First-principles data

r2SCAN run on MnNiF₆ in R3̄ finished: ferromagnetic stabilization energy at fixed geometry = 4.4 meV per magnetic atom, change in the magnetic energy difference (antiparallel minus parallel) per 1% volume increase = 1.34 meV per magnetic atom, volume change on going from antiparallel to parallel spin order = 1.26 %, FM/AFM ratio of local magnetic moment magnitudes = 1.01, magnitude of the change in the energy difference between parallel and antiparallel spin configurations on 1% volume expansion = 1.34 meV per magnetic atom, magnitude of the volume change needed to make the two magnetic orders degenerate = 0.7 %